With DFT (PBEsol), we obtain for cubic TiPtCoAl [F4̄3m, #216] (remark: not the ground state) a lowest zone-centre optic mode frequency (negative when imaginary) of 135.3 1/cm.

Calculations on PbGe7 [I-42m] with PET-OMAD-S (machine-learned potential) yield an elastic tensor component C44 of 37.58 GPa, a Poisson's ratio νH in the Hill approximation of 0.272, a longitudinal sound speed in the polycrystalline material of 3.976 km/s, a transverse sound velocity vt of the polycrystalline aggregate of 2.224 km/s and a Debye temperature from elastic constants of 252.8 K.

With r2SCAN meta-GGA, we obtain for the rhombohedral LaYSeS (112̄0) surface [R3m, #160] (12.1 Å film) a workfunction of 2.33 eV.

Calculations on Y3Sc2AlN6 [P4/mmm] with HSE12 yield a lowest zone-centre optic mode frequency (negative when imaginary) of -306.1 1/cm.

With r²SCAN+U+rVV10 shifted to the HSE06 gap, we obtain for trigonal Cs₃AgCo₂Br₈ [P3̄m1, #164] an optical absorption edge at 1 μm⁻¹ (direct transitions only) of 3.92 eV, a computed blueshift of the absorption onset from the bandgap of 0.40 eV, an optical absorption edge at 10 μm⁻¹ (direct transitions only) of 4.25 eV, a direct absorption coefficient at 589 nm of 0.00 per μm and a maximum theoretical PV efficiency for a 0.5-micrometer-thick absorber (direct absorption only) of 0.3 %.

With r2SCAN meta-GGA, we obtain for cubic Fr₂KTlBr₆ [Fm3̄m, #225] a r2SCAN-calculated gap in the absence of spin-orbit effects of 1.91 eV.

With DFT-LDA, we obtain for the orthorhombic YFe₂Al₁₀ (001) surface [Cmcm, #63] (no spin) a surface energy σ of 1.50 J m⁻².

With vdW-DF-C09, we obtain for the orthorhombic BaPtZn₃ (010) surface [Cmc2₁, #36] (18.0 Å film) (remark: doubtful: the cells may differ in a second way, such as a distortion that only some of them made, so their differences needn't come from the stated change) a workfunction of 1.66 eV.

With r2SCAN meta-GGA, we obtain for tetragonal Ta₂Pd₉Ag [P4/mmm, #123] a mean Bader charge on tantalum atoms of 1.63 e, a mean Bader charge on palladium atoms of -0.37 e and a mean Bader charge on silver atoms of 0.08 e.

Calculations on tetragonal GeS₂ (germanium disulfide) [I4̄2d, #122] (at 300 K) with r2SCAN meta-GGA yield a κ_lat of 7.4 W/m·K, an isotopically pure lattice thermal conductivity of 7.6 W/m·K, a lattice thermal conductivity of a polycrystal with 100 nm grains of 4.8 W/m·K, a thermal diffusivity of the lattice of 4.9 mm²/s, a constant-volume heat capacity of 1.50 MJ/(m³ K) and a heat-capacity-weighted phonon–phonon linewidth in per cent of frequency of 0.63.

Calculations on PbGe(PO4)2 [C2/c] with r2SCAN meta-GGA yield an rms displacement of P along the a axis at 298 K of 0.074 Å, a P rms displacement from equilibrium along b, ⟨u_b²⟩^(1/2), at 298 K of 0.061 Å, a u_rms of P along c at 298 K of 0.068 Å, an rms displacement of O along the a axis at 298 K of 0.091 Å, an O rms displacement from equilibrium along b, ⟨u_b²⟩^(1/2), at 298 K of 0.089 Å and a u_rms of O along c at 298 K of 0.092 Å.

With r²SCAN+rVV10, we obtain for a-Ge₂₆Te₆₇Se₇ (remark: a learned potential made the glass; this method failed its lab check; its conductivities tend to be low) an Allen-Feldman thermal conductivity at 300 K of 0.127 W/m·K and a thermal diffusivity (300 K) of 0.108 mm²/s.

Calculations on orthorhombic Ba₂SnSe₃F₂ [Pnma, #62] with r²SCAN and r²SCAN+rVV10 yield an ε_inf of 4.72, an ε0 − ε∞ of 5.37, a refractive index n of 2.17, a birefringence of 0.143, a sub-gap reflectivity R of 0.137 and a clamped-ion polarisability of 26.8 Å³ per formula unit.

With PET-MAD-S 1.6 (machine-learned potential), we obtain for IrPd7 [Fm-3m] an average volume per atom of 14.7 Å3/atom.

Calculations on a N self-interstitial in tetragonal InAlN₂ [I4̄2d, #122] with r²SCAN with HSE06 band edges (remark: further charges may be stable) yield a free-to-bound emission linewidth at 300 K (electron capture in charge state +2) of 0.70 eV.

Calculations on cubic Cd₄SiGeO₈ [F4̄3m, #216] (on the lattice of Zn4SiGeO8) with DD-r²SCANH yield a computed E_gap of 5.20 eV.

Calculations on an Al dopant on a Zn site in monoclinic Zn₃TeSe₂ [Cc, #9] (site 4a at 0 0.08 0, in the growth that favours it most) with r²SCAN+rVV10 with HSE06 band edges yield a defect formation enthalpy with the Fermi energy at midgap of 0.06 eV.

With r²SCAN+rVV10, we obtain for triclinic HgC₃NH₄Cl₂ [P1̄, #2] a mean on-site interatomic force constant (IFC) for N of 614 N/m, a mean on-site interatomic force constant (IFC) for H of 225 N/m, a mean on-site interatomic force constant (IFC) for Hg of 121 N/m, a mean on-site interatomic force constant (IFC) for C of 804 N/m and a mean on-site interatomic force constant (IFC) for Cl of 69 N/m.

With r2SCAN meta-GGA, we obtain for orthorhombic ScTiAu₆ [Pmm2, #25] a magnetic moment on the titanium atom of 0.49 μ_B.

With isotropic Eliashberg theory in r²SCAN, we obtain for orthorhombic HoYRu₂B₄ [Amm2, #38] a superconducting critical temperature Tc (isotropic Migdal–Eliashberg, r2SCAN) of 11.4 K.

Calculations on orthorhombic TaI₂Cl₂ [Immm, #71] with HSE06 hybrid DFT yield a computed E_gap of 2.00 eV.

With r2SCAN meta-GGA, we obtain for the trigonal AsTe₂ (112̄0) surface [P3̄m1, #164] (14.5 Å film) a density of states within about 0.2 eV of the Fermi energy of 0.529 states/eV per atom.

Calculations on tetragonal ZnIn₂Te₄ (zinc indium telluride) [I4̄, #82] with r2SCAN meta-GGA yield a shear elastic modulus of 17 GPa and an E of 42 GPa.

With r2SCAN meta-GGA, we obtain for Y4Au3Si [Pmm2] a 11 component of the elastic stiffness tensor in Voigt notation of 112 GPa, a 12 component of the elastic stiffness tensor in Voigt notation of 87.2 GPa, a 13 component of the elastic stiffness tensor in Voigt notation of 50.7 GPa, a 22 component of the elastic stiffness tensor in Voigt notation of 124 GPa, a 23 component of the elastic stiffness tensor in Voigt notation of 77.3 GPa and a 33 component of the elastic stiffness tensor in Voigt notation of 141 GPa.